{"compound": "MgSnS2", "space_group": "P63mc, No. 186", "method": "r²SCAN+rVV10+SOC", "volume of the conventional unit cell (Z = 2) [Å³]": 199.0, "volume per atom [Å³]": 24.87}
{"compound": "VOF", "space_group": "Pnma", "method": "r²SCAN+U", "unit cell volume (Z = 8) [Å³]": 291.1}
{"compound": "LaCuAuGe2", "space_group": "I-4m2", "method": "PBEsol", "conventional cell volume (Z = 2) [Å³]": 190.0}
{"compound": "Cu5FeRh6O13", "space_group": "P-6m2, No. 187", "method": "r²SCAN+U", "unit cell volume (Z = 1) [Å³]": 291.2}
{"compound": "NbMoWSe6", "space_group": "Cm", "method": "rVV10", "cell volume [Å³]": 390.7, "number of atoms in the cell": 18}
{"compound": "SbPO2F6", "space_group": "P-1", "method": "rVV10", "volume of the unit cell [Å³]": 284.7, "number of atoms in the cell": 20, "volume per atom [Å³]": 14.24}
{"compound": "bct tin", "space_group": "I4/mmm, No. 139", "method": "PBEsol", "unit-cell volume [Å³]": 52.59, "number of atoms in the cell": 2}
{"compound": "YMnSb3", "space_group": "Pbcm", "method": "r²SCAN", "volume of the unit cell [Å³]": 489.0, "number of atoms in the cell": 20}
{"compound": "Be3MgCd2Se6", "space_group": "C2, No. 5", "method": "r²SCAN", "volume of the conventional unit cell (24 atoms) [Å³]": 531.0}
{"compound": "NbZn", "space_group": "P4/mmm, No. 123", "method": "PET-MAD-S 1.6 (machine-learned potential)", "conventional cell volume [Å³]": 31.69, "number of atoms in the cell": 2, "volume per atom [Å³]": 15.84}
{"compound": "KSrCo2O4", "space_group": "I-4, No. 82", "method": "r²SCAN+U", "conventional cell volume [Å³]": 227.7, "number of atoms in the cell": 16}
{"compound": "Pd3Nb2O8", "space_group": "P-1, No. 2", "method": "SevenNet-l3i5 (machine-learned potential)", "volume of the unit cell (Z = 1) [Å³]": 178.5, "volume per atom [Å³]": 13.73}
{"compound": "cubic mercury(II) fluoride", "method": "HSE06", "conventional cell volume [Å³]": 172.4, "number of formula units Z": 4}
{"compound": "K2NiF4-type calcium orthogermanate", "method": "PBEsol", "volume of the conventional unit cell (14 atoms) [Å³]": 164.0, "volume per atom [Å³]": 11.71}
{"compound": "Co2Si", "space_group": "Pnma", "method": "vdW-DF3-opt2", "unit cell volume [Å³]": 125.4, "number of atoms in the cell": 12, "volume per atom [Å³]": 10.45}
{"compound": "BiInSb2Te6", "space_group": "Imm2, No. 44", "method": "r²SCAN", "volume of the conventional unit cell [Å³]": 648.9, "number of atoms in the cell": 20}